compound & space group & functional & net moment [μB/atom] \\
\hline
scandium copper beryllium phosphide (ScCuBeP$_2$) & P3m1 & DFT-r2SCAN & 0.0 \\